We ran DFT (PBE) on Mg3ZnSeTe3 in R3m and found that its unit cell volume (hexagonal axes) is 751.4 Å³ and its number of formula units Z is 3.
When Nb4N5 in I4/m is calculated with r2SCAN meta-GGA, the conventional cell volume is 202.7 Å³ and the number of atoms in the cell is 18.
When TiTaNbC3 in I4mm is calculated with r2SCAN meta-GGA, the conventional cell volume (Z = 2) is 131.5 Å³.
When Fe3Co4 in R-3m is calculated with r2SCAN meta-GGA, the volume of the conventional unit cell (hexagonal axes, Z = 3) is 236.7 Å³.
When CuHg2BS4 in I-4 is calculated with HSE06 hybrid DFT, the unit cell volume is 309.0 Å³, the number of atoms in the cell is 16 and the volume per atom is 19.31 Å³.
When cubic perovskite AgMgF3 is calculated with HSE06 hybrid DFT, the volume of the unit cell is 61.40 Å³, the number of formula units Z is 1 and the volume per atom is 12.28 Å³.
When Sr3Sn4Se7 in C2 is calculated with r²SCAN+rVV10, the cell volume is 807.5 Å³ and the number of formula units Z is 2.
We ran r2SCAN meta-GGA on Sr2YTaO6 in I4/m and found that its unit cell volume is 282.4 Å³ and its number of formula units Z is 2.
We ran DFT (PBEsol) on Zr3GeO8 in I-42m and found that its conventional cell volume (Z = 2) is 259.6 Å³ and its volume per atom is 10.82 Å³.
When IrRh3 in I4/mmm is calculated with PET-MAD-S 1.6 (machine-learned potential), the volume of the unit cell (8 atoms) is 110.7 Å³ and the volume per atom is 13.83 Å³.
When C4H10O6Zn in C2/c is calculated with r²SCAN+rVV10, the volume of the conventional unit cell (Z = 4) is 721.6 Å³.
When Cu2CdSnTe2Se2 in Fmm2 is calculated with r²SCAN+rVV10, the conventional cell volume is 860.5 Å³ and the number of atoms in the cell is 32.
When Cd5ZnS6 in R3 is calculated with WC, the volume of the unit cell (hexagonal axes) is 861.8 Å³ and the number of formula units Z is 3.
We ran r2SCAN meta-GGA on ErTi3N4 in P6_3/mmc and found that its cell volume V is 166.4 Å³ and its number of atoms in the cell is 16.
When Al4P2AsSb in Amm2 is calculated with r2SCAN meta-GGA, the unit cell volume is 370.3 Å³, the number of formula units Z is 2 and the volume per atom is 23.14 Å³.
We ran rVV10 on HfVSe4 in P2/m and found that its cell volume (Z = 1) is 139.5 Å³.